Simulation summary

Within PBEsol+DMFT, Y2Ni2Ga [Immm, #71] is found to have a Sommerfeld coefficient γ of 8.290 mJ/(mol K²). Within PBEsol+DMFT, Fe2NiZnN [P4/mmm, #123] is found to have a Sommerfeld coefficient γ of 63.90 mJ/(mol K²). Within PBEsol+DMFT, TiTaAl4 [Cmcm, #63] is found to have a Sommerfeld coefficient γ of 6.354 mJ/(mol K²). VCo3 (0001) [R-3m, #166] (13.9 Å slab) was studied in PBEsol+DMFT, where its Sommerfeld coefficient γ equals 22.584 mJ/(mol K²). Within PBEsol+DMFT, Ir3Co [I4/mmm, #139] (+2% [001] uniaxial strain, lateral dimensions fixed) is found to have a Sommerfeld coefficient γ of 16.044 mJ/(mol K²). Within PBEsol+DMFT, W2Nb2C3 [C2/m, #12] is found to have a Sommerfeld coefficient γ of 7.035 mJ/(mol K²). Within PBEsol+DMFT, Ti5In2Bi (100) [I4/mmm, #139] (6.3 Å slab) is found to have a Sommerfeld coefficient γ of 35.888 mJ/(mol K²). Within PBEsol+DMFT, Ni2Pt2AlSi7 [Fmm2] is found to have a Sommerfeld coefficient γ of 5.58 mJ/(mol K²). LaLuCu2O5 [Cm, #8] was studied in PBEsol+DMFT, where its Sommerfeld coefficient γ equals 12.357 mJ/(mol K²). Sr2IrNi [R3m, #160] was studied in PBEsol+DMFT, where its Sommerfeld coefficient γ equals 13.308 mJ/(mol K²). MoAl4 [I4/m, #87] was studied in PBEsol+DMFT, where its Sommerfeld coefficient γ equals 8.030 mJ/(mol K²). Within PBEsol+DMFT, Sc5Co4Cu [P4/mmm, #123] is found to have a Sommerfeld coefficient γ of 13.19 mJ/(mol K²). Within PBEsol+DMFT, ScHfRuIr [Imm2, #44] is found to have a Sommerfeld coefficient γ of 2.092 mJ/(mol K²). Within PBEsol+DMFT, TiAgGa [Amm2, #38] is found to have a Sommerfeld coefficient γ of 8.859 mJ/(mol K²). Within PBEsol+DMFT, a (0001)-oriented slab of Rh2Ni3 (~10 Å thick ({111} of the parent cubic lattice), outermost Ni replaced by Pt) is found to have a Sommerfeld coefficient γ of 19.230 mJ/(mol K²). BaNbAuAs2 [I-4m2, #119] was studied in PBEsol+DMFT, where its Sommerfeld coefficient γ equals 14.495 mJ/(mol K²). Within PBEsol+DMFT, Rh4Co5 (110) [I4/mmm, #139] (10.8 Å slab) is found to have a Sommerfeld coefficient γ of 112.50 mJ/(mol K²). Within PBEsol+DMFT, Sc2NiAg [P4/mmm, #123] is found to have a Sommerfeld coefficient γ of 7.580 mJ/(mol K²). Mg6FeCoC8 [P-1, #2] was studied in PBEsol+DMFT, where its Sommerfeld coefficient γ equals 33.74 mJ/(mol K²). Within PBEsol+DMFT, a (001)-oriented slab of TiGa2 (~12 Å thick) is found to have a Sommerfeld coefficient γ of 3.081 mJ/(mol K²). Within PBEsol+DMFT, ZrCr2AlC2 [P63/mmc, #194] (in the TiCr2AlC2 lattice) is found to have a Sommerfeld coefficient γ of 17.634 mJ/(mol K²). CaLaNi2Pb2 [P-3m1, #164] was studied in PBEsol+DMFT, where its Sommerfeld coefficient γ equals 16.050 mJ/(mol K²). Within PBEsol+DMFT, Ru3GaGe2 [P6/mmm, #191] (ordering with P6/mmm symmetry, 60% of pairs unlike) is found to have a Sommerfeld coefficient γ of 23.988 mJ/(mol K²). TiCoCu [P4/nmm] was studied in PBEsol+DMFT, where its Sommerfeld coefficient γ equals 14.214 mJ/(mol K²).